{"formula": "In9La2Mg", "sg": "P4/mmm", "xc": "DFT-r2SCAN", "width of hyperbolic range [eV]": 0.00, "mean interband ε2 from 800 to 2500 nm": 71}
{"formula": "trigonal trimagnesium dibismuthide", "observed": "formation enthalpy = -155 kJ/mol (La2O3 type (D5_2), 298 K)", "xc": "SCAN", "formation energy [eV per atom]": -0.27}
{"formula": "Ta4AlC3(0001)/FeBO3(0001) stack", "xc": "r2SCAN+rVV10", "remark": "this method failed a lab check: work of separation", "work of separation [J/m²]": 2.83}
{"formula": "NdPr2Si2", "sg": "P4/mbm", "xc": "r2SCAN, for the best-conducting or the mean polarisation", "remark": "above a zero of ε1 at 0.43 eV that is too damped to count", "energy of the lowest plasmon for the best-conducting or the mean polarisation [eV]": 13.55}